orthorhombic CuNi3 (Cmmm) by r2SCAN => unit cell volume 85.60 Å³, number of atoms in the cell 8
monoclinic TiHfTe4 (C2/m) by rev-vdW-DF2 => unit cell volume 338.5 Å³, number of formula units Z 2